Calculated properties

r2SCAN run on B2AsP in I-42d, (110) face, outermost layer B2AsP, subsurface B2AsP finished: specific surface energy = 1.83 J/m²
r2SCAN run on GaZnCa in P-6m2 finished: principal component of the electric field gradient at the calcium site = 0.10 ×10²¹ V/m², quadrupole asymmetry parameter for calcium = 0.00, modulus of the calcium nuclear quadrupole coupling e²Qq/h = 0.094 MHz, maximum calcium nuclear quadrupole resonance (NQR) frequency = 0.020 MHz, principal component of the electric field gradient at the zinc site = 9.55 ×10²¹ V/m², quadrupole asymmetry parameter for zinc = 0.00
r2SCAN run on LaPd3Au9 in C2/m finished: DOS at EF = 0.30 per eV per atom
HSE06 + spin-orbit coupling run on CaP2 in P2_1/c, mobile holes (h⁺) finished: thermopower S with 1e+18 carriers/cm³ at 600 K = 561 μV/K, thermopower S with 1e+19 carriers/cm³ at 600 K = 364 μV/K, thermopower S with 1e+20 carriers/cm³ at 600 K = 180 μV/K, thermopower S with 1e+21 carriers/cm³ at 600 K = 66 μV/K